DFT results

We ran revPBE on RuCu2Al in F-43m and found that its unit cell volume is 211.4 Å³, its number of formula units Z is 4 and its volume per atom is 13.21 Å³.

We ran rVV10 on In2SSeTe in Cm and found that its unit cell volume (Z = 2) is 274.9 Å³.

We ran r2SCAN on ScZrGa in Fmmm and found that its unit cell volume is 497.5 Å³ and its number of formula units Z is 8.

When Ga3AlInBi3Sb2 in P1 is calculated with r2SCAN, the unit cell volume is 319.5 Å³ and the number of atoms in the cell is 10.

We ran r2SCAN+D4 on GeTe in P6_3/mmc and found that its unit cell volume is 212.8 Å³ and its number of atoms in the cell is 8.

When ScBiAl2O6 in P4/mmm is calculated with MACE-MPA-0 (machine-learned potential), the unit cell volume is 103.5 Å³, the number of formula units Z is 1 and the volume per atom is 10.35 Å³.

We ran r2SCAN on MnCo3 in P4/mmm and found that its unit cell volume (Z = 1) is 46.08 Å³.

We ran PET-OMAD-S (machine-learned potential) on CaAl2Te4 in I422 and found that its unit cell volume (14 atoms) is 423.8 Å³ and its volume per atom is 30.27 Å³.

When VMo3Se5Te3 in P3m1 is calculated with rev-vdW-DF2, the unit cell volume (12 atoms) is 265.8 Å³.

When PbIn6I10 in P-31c is calculated with r2SCAN+rVV10, the unit cell volume (34 atoms) is 1271 Å³.

We ran SevenNet-l3i5 (machine-learned potential) on Fe2As in P4/nmm and found that its unit cell volume (Z = 2) is 76.88 Å³.

When BAl3P3As in P3m1 is calculated with PBEsol+D3(BJ), the unit cell volume is 147.2 Å³ and the number of formula units Z is 1.

When CdSb2Te4 in R-3m is calculated with r2SCAN+rVV10, the unit cell volume (hexagonal axes) is 660.0 Å³, the number of formula units Z is 3 and the volume per atom is 31.43 Å³.

We ran PBEsol on CdGa4As4Se in R3m and found that its unit cell volume (hexagonal axes) is 709.6 Å³ and its number of formula units Z is 3.

We ran HSE06 on Ta2Ru4ZnSn in I41/amd and found that its unit cell volume (Z = 4) is 481.6 Å³.

We ran PBE on Ga2AlSb3 in P3m1 and found that its unit cell volume is 360.7 Å³ and its number of formula units Z is 2.

When Au2CuIn in Pmmm is calculated with PET-OMat-S (machine-learned potential), the unit cell volume is 69.90 Å³, the number of formula units Z is 1 and the volume per atom is 17.47 Å³.

We ran r2SCAN+rVV10 on Rb6HgS4 in P6_3mc and found that its unit cell volume is 729.5 Å³, its number of atoms in the cell is 22 and its volume per atom is 33.16 Å³.

We ran r2SCAN on Ca4MgPd5 in P4/mmm and found that its unit cell volume is 203.4 Å³ and its number of atoms in the cell is 10.

We ran PET-OMat-S (machine-learned potential) on SnGe3SSe3 in Cm and found that its unit cell volume is 390.9 Å³ and its number of formula units Z is 2.

When half-Heusler LiMgP in F-43m is calculated with PET-OMat-S (machine-learned potential), the unit cell volume is 216.6 Å³ and the number of atoms in the cell is 12.

We ran r2SCAN on AlSF in P-6m2 and found that its unit cell volume is 50.37 Å³, its number of atoms in the cell is 3 and its volume per atom is 16.79 Å³.

We ran PBEsol on TiGeO4 in I41/a and found that its unit cell volume is 225.5 Å³, its number of atoms in the cell is 24 and its volume per atom is 9.395 Å³.

We ran OFR2 on Rh2Sb in Fm-3m and found that its unit cell volume is 213.2 Å³ and its number of formula units Z is 4.